Computed values

Ce4PdO9 (Fmmm) by r²SCAN → total magnetic moment 0.00 μB per formula unit
orthorhombic V2OsSi (Ama2) by r²SCAN → total magnetic moment per formula unit 0.00 μB
GeN2H2 (I-42d) by r²SCAN → magnetic moment 0.00 μB per formula unit
orthorhombic CaCu3Al2 (Pnma) by r²SCAN → total magnetic moment 0.00 μB/formula unit
trigonal Zr4C3Cl2 (P-3m1) by r²SCAN → total magnetic moment 0.00 μB per formula unit
orthorhombic Ra2ThO4 (Pbam) by HSE06 → net moment 0.00 μB/formula unit
CoCuAl (P3m1) by r²SCAN (remark: another spin order may be lower) → magnetic moment 1.78 μB/formula unit
trigonal ScGa15S16 (P3m1) by HSE06+D3 → net moment 0.00 μB/formula unit
Cs2Au3Sn2 (P21/c) by r²SCAN → magnetic moment 0.00 μB/formula unit
monoclinic CoRuBr6 (C2) by r2SCAN+U (remark: the magnetic order is undecided) → magnetic moment 1.00 μB per formula unit
monoclinic Ge2TeS (Cm) by rev-vdW-DF2 → net magnetic moment 0.00 μB per formula unit
trigonal PdSc2Te2 (P-3m1) by r2SCAN+rVV10 → net magnetic moment 0.00 μB per formula unit
zinc rhodate spinel by r2SCAN+rVV10 → net moment m per formula unit 0.00 μB
tetragonal LiNdAs2 (P4/nmm) by PBE (remark: 4f moments left out) → magnetic moment 0.00 μB/formula unit
triclinic Al7Ti8SbN16 (P-1) by r²SCAN → magnetic moment 0.00 μB/formula unit
hexagonal Mn3PbBi2 (P63/mmc) by r²SCAN → total magnetic moment 11.25 μB per formula unit